{"formula": "rock-salt lanthanum monoantimonide", "sg": "Fm-3m, #225", "xc": "rev-vdW-DF2", "volume of the unit cell (8 atoms) [Å³]": 275.4, "volume per atom [Å³]": 34.42}
{"formula": "rhombohedral AuBi₂Sb", "sg": "R-3m, #166", "xc": "PET-OMAD-S (machine-learned potential)", "unit cell volume (hexagonal axes) [Å³]": 332.5, "number of atoms in the cell": 12}
{"formula": "tetragonal TiTaSb", "sg": "I4/mmm, #139", "xc": "r²SCAN", "unit cell volume [Å³]": 233.4, "number of atoms in the cell": 12}
{"formula": "monoclinic SnTeS₄", "sg": "P2/m, #10", "xc": "rev-vdW-DF2", "cell volume V [Å³]": 142.5, "number of formula units Z": 1}
{"formula": "LaTi6N9", "sg": "P-31m", "xc": "r²SCAN", "conventional cell volume (16 atoms) [Å³]": 196.5, "volume per atom [Å³]": 12.28}
{"formula": "rhombohedral KNpTeSe", "sg": "R3m, #160", "xc": "r2SCAN+rVV10", "cell volume (hexagonal axes) [Å³]": 404.9, "number of formula units Z": 3}
{"formula": "trigonal LaZrCo₂Si₂", "sg": "P-3m1, #164", "xc": "HSE12s+SOC", "cell volume V (Z = 1) [Å³]": 110.2}
{"formula": "triclinic Y₅Pd₄", "sg": "P-1, #2", "xc": "r²SCAN", "unit-cell volume (Z = 2) [Å³]": 441.0, "volume per atom [Å³]": 24.50}
{"formula": "tetragonal CuBiTe₂", "sg": "P-4m2, #115", "xc": "SevenNet-0 (machine-learned potential)", "unit cell volume (Z = 1) [Å³]": 137.7}
{"formula": "triclinic Mg₃Zn₃S₂Te₄", "sg": "P1, #1", "xc": "r2SCAN+rVV10", "volume of the unit cell [Å³]": 324.8, "number of atoms in the cell": 12}
{"formula": "orthorhombic YSc₂Ge", "sg": "Pnma, #62", "xc": "r²SCAN", "unit cell volume (Z = 12) [Å³]": 1141}
{"formula": "hexagonal Gd₃Y₂Zn₂", "sg": "P6₃/mmc, #194", "xc": "PBE+U", "unit cell volume [Å³]": 778.7, "number of atoms in the cell": 28}
{"formula": "orthorhombic WMo₂Si₆", "sg": "C222, #21", "xc": "r²SCAN", "cell volume V (18 atoms) [Å³]": 239.6}
{"formula": "monoclinic Ba₂Bi₂O₅", "sg": "P2₁/c, #14", "xc": "SevenNet-l3i5 (machine-learned potential)", "cell volume V [Å³]": 359.5, "number of formula units Z": 2, "volume per atom [Å³]": 19.97}
{"formula": "GeCl2", "sg": "Pnma", "xc": "r2SCAN+rVV10", "cell volume (Z = 4) [Å³]": 342.6}
{"formula": "trigonal Sn₃Pb₃Si₂", "sg": "P3m1, #156", "xc": "SCAN+rVV10", "cell volume (Z = 1) [Å³]": 258.1, "volume per atom [Å³]": 32.26}
{"formula": "tetragonal Al₂O₂Te", "sg": "I4/mmm, #139", "xc": "r²SCAN", "unit cell volume [Å³]": 137.9, "number of formula units Z": 2}
{"formula": "trigonal PbGe₂O₆", "sg": "P-31m, #162", "xc": "r²SCAN", "conventional cell volume [Å³]": 97.11, "number of formula units Z": 1}
{"formula": "tetragonal Y₅BS₄", "sg": "I4/m, #87", "xc": "r²SCAN", "cell volume V [Å³]": 419.4, "number of atoms in the cell": 20}
{"formula": "face-centered cubic gold", "xc": "GGA-PBE", "conventional cell volume [Å³]": 71.66, "number of atoms in the cell": 4, "volume per atom [Å³]": 17.91}
{"formula": "Dy5Zn3", "sg": "I4/mcm", "xc": "r²SCAN", "volume of the conventional unit cell (32 atoms) [Å³]": 804.5}
{"formula": "Ga2Ti4N3", "sg": "R-3m", "xc": "r²SCAN", "volume of the unit cell (hexagonal axes) [Å³]": 325.1, "number of atoms in the cell": 27}
{"formula": "rock-salt strontium monosulfide", "sg": "Fm-3m, #225", "xc": "GGA-PBEsol", "unit cell volume [Å³]": 213.5, "number of atoms in the cell": 8}
{"formula": "Ag2FeSnS4", "sg": "Fmm2", "xc": "HISS", "volume of the unit cell (32 atoms) [Å³]": 743.6}
{"formula": "orthorhombic Hf₃Ir₆Zn₂Ga", "sg": "Immm, #71", "xc": "GGA-PBEsol", "cell volume (24 atoms) [Å³]": 366.9}
{"formula": "monoclinic Os₄ZnGa₆Si", "sg": "P2, #3", "xc": "r²SCAN", "unit cell volume (Z = 1) [Å³]": 166.4, "volume per atom [Å³]": 13.87}
{"formula": "cubic Rb₂Sn₂O₃", "sg": "I2₁3, #199", "xc": "r2SCAN+rVV10", "volume of the conventional unit cell [Å³]": 630.0, "number of formula units Z": 4, "volume per atom [Å³]": 22.50}
{"formula": "cubic Mo₃Cd", "sg": "Pm-3n, #223", "xc": "PET-OMat-S (machine-learned potential)", "cell volume [Å³]": 132.8, "number of formula units Z": 2}
{"formula": "monoclinic FeRhAs₄", "sg": "P2/m, #10", "xc": "r²SCAN", "unit cell volume [Å³]": 97.92, "number of atoms in the cell": 6}
{"formula": "monoclinic IrAgS₄", "sg": "P2/m, #10", "xc": "PET-MAD-S 1.6 (machine-learned potential)", "volume of the unit cell [Å³]": 114.6, "number of formula units Z": 1, "volume per atom [Å³]": 19.09}
{"formula": "RbCaScF6", "sg": "Imma", "xc": "r²SCAN", "unit-cell volume (Z = 4) [Å³]": 682.6}
{"formula": "rhombohedral SnSiO₃", "sg": "R-3, #148", "xc": "r2SCAN+rVV10", "unit cell volume (hexagonal axes, Z = 6) [Å³]": 400.2, "volume per atom [Å³]": 13.34}